Computed values

Within B3LYP, pyrite FeS₂ (space group Pa3̄, cubic) is found to have a theoretical smallest direct band-gap energy Eg,dir of 3.33 eV.
Within r²SCAN+rVV10, ReC2O2I2 (space group R-3) is found to have a nearest-neighbour C–O distance of 1.15 angstrom, a nearest-neighbour Re–C distance of 1.90 angstrom and a nearest-neighbour Re–I distance of 2.73 angstrom.